Compound	Space group	Method	Average electron effective mass [m0]
Sr2(HF2)(PF6)F2	P-1	DFT-r2SCAN	0.63